formula	symmetry	case	theory	remark	result
orthorhombic Al4Pd2Ir	Cmmm	-	DFT-r2SCAN	-	real part of the relative permittivity at 633 nm -1.8; ε_2 at 633 nm 14
monoclinic VSrN2	P2_1/c	-	DFT-r2SCAN	-	G 37.2 GPa; Young's modulus 98.9 GPa; Poisson coefficient 0.33; D_calc 4.63 g cm⁻³; bulk modulus (K) 92.3 GPa; universal elastic anisotropy index 1.6
orthorhombic PtPd2MgO6	Cmmm	-	DFT-r2SCAN	-	N(E_F) including spin-orbit coupling 0.06 per eV per atom
B3 BeTe (110)/rhombohedral AlF3 (10-14) stack	-	-	r²SCAN+rVV10 with HSE06 band edges	-	E_v(BeTe) - E_v(AlF3) 7.52 eV; E_c(BeTe) - E_c(AlF3) -0.843 eV
tetragonal Ga3Ba2Ge5	P-4m2	-	DFT-r2SCAN	-	resistivity–mean free path product along the worst axis 252 ×10⁻¹⁶ Ω m²
interstitial Cl at the Er3Si5(11-21)/Si(001) interface	-	impurity sheet density 1.69×10¹⁴ cm⁻²	DFT-HSE06	another sort of site lies lower; a nearly equal site gives another shift; a coarse k-mesh; a lone dopant may differ; an idealized interface; the same calculation in r2SCAN failed its lab check	n-type SBH modulation by the interfacial dopant, relative to the undoped contact -0.50 eV
rhombohedral NpNaI6	R-3	-	r²SCAN+rVV10	-	theoretical energy band gap 0.50 eV
Pd5Se	C2/m	-	DFT-r2SCAN	-	Pd–Se nearest-neighbor distance 2.46 Å